Calculated properties

Compound	Symmetry	Method	Remark	Result
LuHf3Pt4Sn4	P-43m, no. 215	r²SCAN	-	unit cell volume 260.9 Å³; number of formula units Z 1
pre-perovskite PbTiO3	I4/m	r²SCAN	-	unit cell volume 588.4 Å³; number of atoms in the cell 40
chalcopyrite CdSiAs2	I-42d	GGA-PBEsol	-	unit cell volume (16 atoms) 380.1 Å³; volume per atom 23.76 Å³
Cd7HgS8	P3m1	PET-MAD-S 1.6 (machine-learned potential)	-	unit cell volume 407.3 Å³; number of atoms in the cell 16
Cs2ZnSn3Se8	P212121	LAK	-	unit cell volume (56 atoms) 1969 Å³
WNi4Al	F-43m, no. 216	HSE03	doubtful	unit cell volume (24 atoms) 285.5 Å³; volume per atom 11.90 Å³
BiGaSe3	P21/m	HSE	-	unit cell volume 314.1 Å³; number of atoms in the cell 10; volume per atom 31.41 Å³
Zr3Pd4Bi4	Amm2, no. 38	r²SCAN+rVV10	-	unit cell volume (22 atoms) 528.0 Å³
InSbSeTe2	R3m, no. 160	PBE+D3(BJ)	-	unit cell volume (hexagonal axes) 438.3 Å³; number of atoms in the cell 15
Mo2S3	P21/m	OFR2	-	unit cell volume (Z = 2) 163.2 Å³
UPt2Sn	P6_3/mmc, no. 194	GGA-PBE	-	unit cell volume (Z = 2) 166.2 Å³; volume per atom 20.77 Å³
Sc4BeSi5	P4/m	r²SCAN	-	unit cell volume (Z = 1) 164.3 Å³